DFT results

crystal	space group	case	functional	result
InNi$_{2}$Zn	P6$_{3}$/mmc	-	SevenNet-0 (machine-learned potential)	elastic constant C$_{44}$ 31.96 GPa; Poisson's ratio (Voigt–Reuss–Hill average) 0.378; longitudinal wave velocity of the polycrystalline aggregate 4.393 km/s; v$_{t}$ (polycrystal) 1.949 km/s; Debye temperature from elastic constants 268.0 K
(211)-oriented filled skutterudite Fe$_{4}$YP$_{12}$ surface	-	P termination above FeP$_{2}$ (out of Fe$_{2}$P$_{2}$) and P and, on the other side, P termination above Fe (out of Fe$_{2}$P$_{2}$), P, P and P	r2SCAN meta-GGA	average surface energy 1.85 J/m2; tensile surface stress averaged over both faces and all in-plane directions 0.1 N/m
AcCoNi4	P-6m2	-	GGA-PBEsol	mean atomic volume 14 Å³/atom
fcc Au(111) deposited on tetragonal TlInSe$_{2}$(110)	-	-	r2SCAN+rVV10	shortest interatomic distance across the interface 2.79 Å; interface dipole 1.20 eV